LDA gives CuCo<sub>5</sub>Pt<sub>2</sub> in Cmmm, no. 65 (remark: another spin order may be lower) a total spin moment of 8.66 μB/formula unit.

r²SCAN+U predicts that MgMoO4 in P21/m has a total spin moment of 0.00 μB/formula unit.

r²SCAN gives MgSi5 in P-3m1 a total spin moment of 0.00 μB/formula unit.

optB86b-vdW gives AlInS<sub>2</sub> in P3m1, no. 156 a total spin moment of 0.00 μB/formula unit.

PBE gives Nd3Ni2B2N3 in I4/mmm (remark: 4f moments left out) a total spin moment of 0.00 μB/formula unit.

PBE+U predicts that Mn<sub>2</sub>LiF<sub>5</sub> in Cmcm, no. 63 has a total spin moment of 0.00 μB/formula unit.

HSE06 predicts that GaInN<sub>2</sub> in I-42d, no. 122 has a total spin moment of 0.00 μB/formula unit.

r²SCAN gives Rh<sub>2</sub>AcO<sub>6</sub> in P-31m, no. 162 a total spin moment of 0.00 μB/formula unit.

r²SCAN gives SnKCsF<sub>4</sub> in Pnma, no. 62 a total spin moment of 0.00 μB/formula unit.

r²SCANh gives Sn<sub>8</sub>PdSr<sub>7</sub>O<sub>24</sub> in P4mm, no. 99 a total spin moment of 0.00 μB/formula unit.

r²SCAN predicts that Hf<sub>2</sub>BiNdO<sub>7</sub> in Cc, no. 9 (remark: 4f moments left out) has a total spin moment of 0.00 μB/formula unit.

r²SCAN gives CrAuSeS in R3m, no. 160 a total spin moment of 0.00 μB/formula unit.

r²SCAN predicts that Zn<sub>2</sub>CaN<sub>2</sub> in P-3m1, no. 164 has a total spin moment of 0.00 μB/formula unit.

HSE06 predicts that SrCu3O4 in Pm-3n has a total spin moment of 0.00 μB/formula unit.

r²SCAN predicts that Ga<sub>3</sub>CuNi<sub>2</sub>Y<sub>6</sub>Lu<sub>6</sub>Ge<sub>6</sub> in Pm, no. 6 (remark: the magnetic order is undecided) has a total spin moment of 0.70 μB/formula unit.

r²SCAN predicts that Ta<sub>2</sub>LiNaS<sub>4</sub> in Pnnm, no. 58 has a total spin moment of 0.00 μB/formula unit.